r2SCAN with spin–orbit coupling run on monoclinic Ra(IO3)2 in C2/c finished: valence spin splitting = 0.00 meV, valence spin splitting coefficient α = 0.00 eV Å, conduction spin splitting = 0.00 meV, conduction spin splitting coefficient α = 0.00 eV Å
r2SCAN with spin–orbit coupling run on monoclinic As2S3 in C2/m finished: valence spin splitting = 0.00 meV, valence spin splitting coefficient α = 0.00 eV Å, conduction spin splitting = 0.00 meV, conduction spin splitting coefficient α = 0.00 eV Å